DFT results

Formula  Space group  Theory  Result
hexagonal AuNiBa<sub>2</sub>As<sub>2</sub>  P-6m2, hexagonal  r2SCAN+rVV10  Ba 5p electron count per atom (filled states) 6.0; normalized first moment of the occupied Ba 5p projected density of states about E<sub>F</sub> -13.33 eV; Ni 3d electron count per atom (filled states) 9.0; normalized first moment of the occupied Ni 3d projected density of states about E<sub>F</sub> -0.99 eV; Au 5d electron count per atom (filled states) 9.7; normalized first moment of the occupied Au 5d projected density of states about E<sub>F</sub> -4.86 eV
orthorhombic Ga<sub>5</sub>Ru<sub>2</sub>La  Immm, orthorhombic  r2SCAN  La 5d electron count per atom (filled states) 2.0; normalized first moment of the occupied La 5d projected density of states about E<sub>F</sub> -2.38 eV; La 4f electron count per atom (filled states) 0.2; normalized first moment of the occupied La 4f projected density of states about E<sub>F</sub> -1.44 eV; Ru 4d electron count per atom (filled states) 7.5; normalized first moment of the occupied Ru 4d projected density of states about E<sub>F</sub> -2.22 eV
orthorhombic Al<sub>4</sub>RhLa  Cmcm, orthorhombic  r2SCAN  Al 3p electron count per atom (filled states) 2.0; normalized first moment of the occupied Al 3p projected density of states about E<sub>F</sub> -3.07 eV
SrInIrO6  P-31c  r2SCAN  O 2p electron count per atom (filled states) 4.9; normalized first moment of the occupied O 2p projected density of states about E<sub>F</sub> -2.72 eV
tetragonal Ni<sub>9</sub>CoCr<sub>2</sub>  P4/mmm, tetragonal  r2SCAN  Cr 3d electron count per atom (filled states) 5.2; normalized first moment of the occupied Cr 3d projected density of states about E<sub>F</sub> -2.00 eV; Co 3d electron count per atom (filled states) 7.6; normalized first moment of the occupied Co 3d projected density of states about E<sub>F</sub> -3.40 eV; Ni 3d electron count per atom (filled states) 8.8; normalized first moment of the occupied Ni 3d projected density of states about E<sub>F</sub> -2.31 eV
orthorhombic Tl<sub>2</sub>TaRb<sub>5</sub>As<sub>4</sub>  Pnma, orthorhombic  r2SCAN+rVV10  Rb 4p electron count per atom (filled states) 6.0; Rb 4p-band center vs. VBM (occupied states) -11.74 eV; Ta 5d electron count per atom (filled states) 3.8; Tl 6s electron count per atom (filled states) 1.7; Tl 6s-band center vs. VBM (occupied states) -5.10 eV; Tl 6p electron count per atom (filled states) 1.7
monoclinic PaCuBa<sub>3</sub>S<sub>6</sub>  Cc, monoclinic  r2SCAN+rVV10  Ba 5p electron count per atom (filled states) 6.0; Ba 5p-band center vs. VBM (occupied states) -12.40 eV; Cu 3d electron count per atom (filled states) 9.8; Cu 3d-band center vs. VBM (occupied states) -1.43 eV; Pa 6d electron count per atom (filled states) 2.9; Pa 5f electron count per atom (filled states) 1.7
cubic CuIrZrHf  F-43m, cubic  r2SCAN  Cu 3d electron count per atom (filled states) 9.7; normalized first moment of the occupied Cu 3d projected density of states about E<sub>F</sub> -3.47 eV
monoclinic VLaOTe<sub>2</sub>  C2/m, monoclinic  r2SCAN  O 2p electron count per atom (filled states) 4.8; normalized first moment of the occupied O 2p projected density of states about E<sub>F</sub> -4.50 eV; Te 5s electron count per atom (filled states) 1.8; normalized first moment of the occupied Te 5s projected density of states about E<sub>F</sub> -11.15 eV; Te 5p electron count per atom (filled states) 4.5; normalized first moment of the occupied Te 5p projected density of states about E<sub>F</sub> -2.72 eV
monoclinic MoW<sub>4</sub>Nb  C2/m, monoclinic  r2SCAN  Nb 4d electron count per atom (filled states) 4.3; normalized first moment of the occupied Nb 4d projected density of states about E<sub>F</sub> -2.70 eV; W 5d electron count per atom (filled states) 4.9; normalized first moment of the occupied W 5d projected density of states about E<sub>F</sub> -2.84 eV; Mo 4d electron count per atom (filled states) 5.2; normalized first moment of the occupied Mo 4d projected density of states about E<sub>F</sub> -2.80 eV
monoclinic Zn<sub>2</sub>PtPd<sub>8</sub>  C2/m, monoclinic  r2SCAN  Pd 4d electron count per atom (filled states) 9.4; normalized first moment of the occupied Pd 4d projected density of states about E<sub>F</sub> -2.59 eV; Pt 5d electron count per atom (filled states) 9.1; normalized first moment of the occupied Pt 5d projected density of states about E<sub>F</sub> -3.05 eV; Zn 3d electron count per atom (filled states) 10; normalized first moment of the occupied Zn 3d projected density of states about E<sub>F</sub> -6.97 eV
tetragonal Cu<sub>4</sub>CoSc<sub>5</sub>  P4/mmm, tetragonal  r2SCAN  Sc 3d electron count per atom (filled states) 2.0; normalized first moment of the occupied Sc 3d projected density of states about E<sub>F</sub> -1.88 eV; Co 3d electron count per atom (filled states) 7.9; normalized first moment of the occupied Co 3d projected density of states about E<sub>F</sub> -1.92 eV; Cu 3d electron count per atom (filled states) 9.7; normalized first moment of the occupied Cu 3d projected density of states about E<sub>F</sub> -3.37 eV
Ba2SnSbO6  Fm-3m  r2SCAN  Sb 5s electron count per atom (filled states) 1.1; normalized first moment of the occupied Sb 5s projected density of states about E<sub>F</sub> -8.85 eV; Sb 5p electron count per atom (filled states) 1.2; normalized first moment of the occupied Sb 5p projected density of states about E<sub>F</sub> -7.44 eV; O 2p electron count per atom (filled states) 5.1; normalized first moment of the occupied O 2p projected density of states about E<sub>F</sub> -5.01 eV
cubic AuLaSrGe  F-43m, cubic  r2SCAN  La 5d electron count per atom (filled states) 2.1; normalized first moment of the occupied La 5d projected density of states about E<sub>F</sub> -2.56 eV; La 4f electron count per atom (filled states) 0.2; normalized first moment of the occupied La 4f projected density of states about E<sub>F</sub> -1.63 eV; Au 5d electron count per atom (filled states) 9.7; normalized first moment of the occupied Au 5d projected density of states about E<sub>F</sub> -4.72 eV
ScRe2  P63/mmc  r2SCAN  Sc 3d electron count per atom (filled states) 1.8; normalized first moment of the occupied Sc 3d projected density of states about E<sub>F</sub> -2.03 eV; Re 5d electron count per atom (filled states) 6.0; normalized first moment of the occupied Re 5d projected density of states about E<sub>F</sub> -3.03 eV
trigonal BiCaLiCl<sub>6</sub>  P-31c, trigonal  r2SCAN+rVV10  Bi 6s electron count per atom (filled states) 2.0; Bi 6s-band center vs. VBM (occupied states) -8.63 eV; Bi 6p electron count per atom (filled states) 1.8; Cl 3p electron count per atom (filled states) 5.6; Cl 3p-band center vs. VBM (occupied states) -1.51 eV
Y6SnSi2Te3  C2/m  r2SCAN+rVV10  Y 4d electron count per atom (filled states) 2.0; normalized first moment of the occupied Y 4d projected density of states about E<sub>F</sub> -2.37 eV; Sn 5s electron count per atom (filled states) 1.4; normalized first moment of the occupied Sn 5s projected density of states about E<sub>F</sub> -6.98 eV; Sn 5p electron count per atom (filled states) 3.2; normalized first moment of the occupied Sn 5p projected density of states about E<sub>F</sub> -1.29 eV
monoclinic C<sub>4</sub>H<sub>8</sub>MnN<sub>2</sub>O<sub>6</sub>  C2/c, monoclinic  r2SCAN+U+rVV10  N 2p electron count per atom (filled states) 3.7; N 2p-band center vs. VBM (occupied states) -6.13 eV; H 1s electron count per atom (filled states) 0.6; H 1s-band center vs. VBM (occupied states) -7.33 eV; Mn 3d electron count per atom (filled states) 5.2; Mn 3d-band center vs. VBM (occupied states) -2.06 eV
La2ScSn2  P4/mbm  r2SCAN  La 5d electron count per atom (filled states) 2.2; normalized first moment of the occupied La 5d projected density of states about E<sub>F</sub> -1.66 eV; La 4f electron count per atom (filled states) 0.1; normalized first moment of the occupied La 4f projected density of states about E<sub>F</sub> -1.26 eV; Sc 3d electron count per atom (filled states) 1.5; normalized first moment of the occupied Sc 3d projected density of states about E<sub>F</sub> -1.10 eV
NiIrTeO6  P-31c  r2SCAN+U  Te 5p electron count per atom (filled states) 1.3; normalized first moment of the occupied Te 5p projected density of states about E<sub>F</sub> -7.06 eV; O 2p electron count per atom (filled states) 5.0; normalized first moment of the occupied O 2p projected density of states about E<sub>F</sub> -4.42 eV
tetragonal Bi<sub>4</sub>Ni<sub>4</sub>Ti<sub>3</sub>  I-42m, tetragonal  r2SCAN  Ti 3d electron count per atom (filled states) 2.9; Ti 3d-band center vs. VBM (occupied states) -1.73 eV; Ni 3d electron count per atom (filled states) 8.9; Ni 3d-band center vs. VBM (occupied states) -2.08 eV; Bi 6s electron count per atom (filled states) 1.7; Bi 6s-band center vs. VBM (occupied states) -11.34 eV
Rb3Sr2CaCl9  P-3m1  r2SCAN+rVV10  Rb 4p electron count per atom (filled states) 6.0; Rb 4p-band center vs. VBM (occupied states) -9.00 eV; Cl 3p electron count per atom (filled states) 5.8; Cl 3p-band center vs. VBM (occupied states) -0.87 eV
monoclinic La<sub>4</sub>As<sub>2</sub>PTe  P2/m, monoclinic  r2SCAN+rVV10  La 5d electron count per atom (filled states) 2.0; La 4f electron count per atom (filled states) 0.2; normalized first moment of the occupied La 4f projected density of states about E<sub>F</sub> -2.12 eV; As 4s electron count per atom (filled states) 1.5; normalized first moment of the occupied As 4s projected density of states about E<sub>F</sub> -10.36 eV; As 4p electron count per atom (filled states) 3.8
triclinic C<sub>10</sub>H<sub>9</sub>I<sub>3</sub>N<sub>2</sub>  P-1, triclinic  r2SCAN+rVV10  I 5p electron count per atom (filled states) 5.2; I 5p-band center vs. VBM (occupied states) -1.30 eV